First-principles data

crystal & space group & case & method & remark & magnetic moment [μ_B/atom] \\
\hline
CuPd$_{4}$ & #139 & - & r²SCAN & - & 0.2 \\
Pb$_{2}$Pd$_{5}$ & #123 & - & r²SCAN & - & 0.0 \\
Tl2PbPaCl8 & Pmmm & - & r2SCAN+rVV10 & - & 0.0 \\
FeIn$_{2}$La$_{6}$ & #139 & - & r²SCAN & - & 0.0 \\
F$_{3}$Mn & #15 & spins parallel & WC & - & 1.0 \\
FeS$_{3}$U & #63 & +2.4% uniaxial strain along [001] & OFR2 & - & 0.4 \\
N$_{13}$PbTi$_{13}$ & #129 & - & r²SCAN & - & 0.0 \\
triclinic CsCeSn$_{2}$Cl$_{8}$ & P$\bar{1}$ & - & r2SCAN+U & - & 0.1 \\
F$_{6}$KMnV & #149 & -1% biaxial strain in the (0001) plane & HSE06 & - & 0.8 \\
C$_{2}$N$_{2}$ & #61 & - & r²SCAN & - & 0.0 \\
Ba4LaIn5 & P4/mmm & - & r²SCAN & - & 0.0 \\
In3S4 & I-43d & - & r²SCAN & - & 0.0 \\
BaSr3Ni & Pmn21 & - & r2SCAN+rVV10 & - & 0.1 \\
Au$_{6}$Co$_{2}$Ni & #69 & - & N12 & - & 0.4 \\
GaMnV & #107 & - & r²SCAN & - & 0.3 \\
K2NaAlH2F4 & I4/mmm & - & r2SCAN+rVV10 & - & 0.0 \\
MgFe2O3 & C2/m & - & PBEsol & not the ground state & 0.0 \\
Cl$_{6}$CsFeY & #5 & - & r2SCAN+U+rVV10 & - & 0.4 \\
Ni4TiGeO8 & F-43m & - & r2SCAN+U & - & 0.0 \\
LiNbNiO$_{4}$ & #95 & - & r2SCAN+U & - & 0.0 \\
AgNiY$_{3}$ & #12 & - & r²SCAN & - & 0.1 \\
NiPd3 & Pm-3m & - & r²SCAN & - & 0.5 \\
Mg$_{2}$Rh$_{3}$Zn & #65 & - & r²SCAN & - & 0.0 \\
IrNiO$_{6}$Rh & #163 & - & r2SCAN+U & - & 0.2 \\